La5InSe8 [I-4] by r2SCAN+rVV10 -> NN La–Se separation 3.01 Å, NN In–Se separation 3.16 Å
F-43m CdSe(110) on I-42d CdSnP2(101) by r2SCAN+rVV10 -> work of separation per unit area 0.73 J/m2, smallest cross-interface atomic separation 2.51 Å, interfacial dipole 0.50 eV
niobium iron antimonide (100)/ruthenium diphosphide (101) junction by r2SCAN+rVV10 with HSE06 band edges -> VBM of NbFeSb relative to RuP2 -0.42 eV, CBM of NbFeSb relative to RuP2 -0.21 eV
TiW2HfSi4 [Pm] by MACE-MPA-0 (machine-learned potential) (remark: doubtful: it relaxed to a cell whose proportions differ from the given one's by over 8%) -> lowest zone-center optical phonon frequency (negative if imaginary) 73.86 cm^-1
C22H36N6NiO2S4 [P-1] by r2SCAN+rVV10 -> density-of-states mass of conduction electrons 8.6 m_e, effective DOS Nc (T = 300 K) 6.3e+20 per cm³, energy offset of the second conduction band from the first 0.16 eV, valence-band hole effective mass 5.1 m_e, hole density-of-states effective mass 6.7 m_e, Nv at room temperature 4.4e+20 per cm³
TiSnO3 [I4/m] by hybrid DFT (HSE06) -> assured m*_DOS,h (HSE06) 0.89 m_e
VNb2Ba3O9 [P-3m1] by r2SCAN+U -> average on-site force constant of Ba 110 N/m, average on-site force constant of Nb 452 N/m, average on-site force constant of V 232 N/m, average on-site force constant of O 173 N/m
Ga2RhMg8 [C2/m] by DFT (r2SCAN) -> CIELAB lightness 86, a* (CIELAB colour) 0.00, b* coordinate in CIELAB colour space -1, chroma C* 1